Fd-3m Ti2C(110) on Pm-3m YbHg(110) by r2SCAN+rVV10 => work of separation W$_{sep}$ 2.48 J/m2, shortest interfacial contact distance 2.71 Å, work function of Ti$_{2}$C minus that of YbHg 0.23 eV
PtGe$_{2}$ (010)/KF (100) interface by r2SCAN+rVV10 (remark: this method failed a lab check: work of separation) => work of separation W$_{sep}$ 0.288 J/m2